At the PET-OMAD-S (machine-learned potential) level, CuYIn (space group P63/mmc) shows a wavenumber of the lowest-lying optical phonon at the Brillouin zone centre (negative if imaginary) of -46.09 cm^-1.
At the r2SCAN + spin-orbit coupling level, rhombohedral Hf$_{3}$Fe$_{8}$In (space group R3m) shows a local orbital moment on In for spin quantisation along the c axis of 0.001 μ_B and an orbital moment per In atom (M ∥ a) of 0.002 μ_B.
At the DFT-r2SCAN level, tetragonal CoRhSi (space group P4/nmm) shows a reflectance at a wavelength of 450 nm of 48 %, a reflectance at a wavelength of 550 nm of 45 %, a reflectance at a wavelength of 633 nm of 48 % and a reflectance at a wavelength of 650 nm of 48 %.
At the HSE06+D3 level, GaTe (space group R-3m) (on the lattice of GaSe) shows a theoretical VBM–CBM gap of 0.64 eV. In experiments on unstrained GaTe (phase not stated), the band gap is 1.65 eV (direct).
At the r2SCAN with HSE06 band edges level, a nitrogen atom occupying an oxygen lattice site in rhombohedral LuBi$_{3}$O$_{6}$ (space group R-3) (Wyck. 18f, x/a = 0.05, y/b = 0.2, z/c = 0.39) (remark: further charges may be stable) shows a (−1/+1) level relative to the valence band maximum of 0.96 eV and a (−1/+1) level's depth below the conduction band minimum of 2.49 eV.
At the r2SCAN+rVV10 level, rhombohedral TlPaSe$_{3}$ (space group R-3) shows an energy separation ΔE to the next valence band of 0.62 eV.
At the r2SCAN+rVV10 level, monoclinic RbLiWS$_{4}$ (space group P2$_{1}$/m) shows a formation energy relative to the convex hull of 62 meV/atom, a cohesive energy per atom of 4.35 eV/atom, a ρ of 3.62 g cm⁻³ and an E$_{form}$ (SOC) of -1.034 eV/atom.
At the r2SCAN + spin-orbit coupling level, orthorhombic K$_{2}$NiVS$_{4}$ (space group Fddd) shows a Ni orbital moment for magnetization along the b axis of 0.033 μ_B, a V orbital moment for magnetization along the b axis of -0.003 μ_B, an orbital moment per Ni atom (M ∥ a) of 0.050 μ_B and an orbital moment per V atom (M ∥ a) of -0.008 μ_B.
At the r2SCAN with HSE06 band edges level, a thulium atom occupying an indium lattice site in rhombohedral indium sulphide (In$_{2}$S$_{3}$) (space group R-3c) shows a number of unpaired non-4f electrons (q = +3) of 1, a number of unpaired non-4f electrons (q = +2) of 0.00 and a number of unpaired non-4f electrons (q = 0) of 0.00.
According to r2SCAN with HSE06 band edges, a vacancy on the oxygen sublattice in rhombohedral Ba$_{3}$W$_{2}$O$_{9}$ (space group R-3m) (site multiplicity 18, Wyckoff letter h, frac. coords 0.16 0.84 0.56) (remark: further charges may be stable; By its imaginary polar vibration the perfect crystal would distort at 0 K, and these numbers are for the undistorted form) has a zero-phonon line for hole capture in charge state +1 of 3.46 eV, a Franck-Condon shift d$_{FC}$ for capture of a hole by a center of charge +1 of 1.31 eV, an avg. phonon energy (h⁺ capture at q = +1) of 62 meV, a Huang–Rhys factor (lower bound) for hole capture in the +1 charge state of 21.2, a classical NMP hole-capture barrier (initial charge state +1) of 0.88 eV and a PL band maximum ħω_max for radiative capture of a VBM hole in charge state +1 of 2.15 eV.
According to DFT-PBEsol, a neutral Zn vacancy in Ir2Zn2B (space group P4/mbm) (40-atom cell) has a DOS near E$_{F}$ (about ±0.4 eV) of 0.337 states/eV per atom.
At the DFT-r2SCAN level, HfPdNiAl (space group P-3m1) shows a DOS near E$_{F}$ (about ±0.2 eV) of 0.516 states/eV per atom.
According to DFT-HSE06, orthorhombic V$_{2}$MoO$_{8}$ (space group Cmm2) (-2% equibiaxial strain in (001)) has a theoretical VBM–CBM gap of 2.47 eV.
According to DFT-r2SCAN, hexagonal Mg$_{3}$RuAg$_{2}$In$_{3}$ (space group P-62m) has a L* of 81, a CIELAB a* of 0.00, a b* coordinate in CIELAB colour space of -4 and a C*$_{ab}$ of 4.
At the DFT-PBEsol level, tetragonal RhPt$_{5}$Ru$_{4}$ (space group P4/mmm) shows a mean atomic volume of 14.2 Å³ per atom.
At the DFT-r2SCAN level, the (001) surface of LuPd2Si2 (space group I4/mmm) (ending in half a plane of Lu over Si) shows a work function φ of 3.28 eV.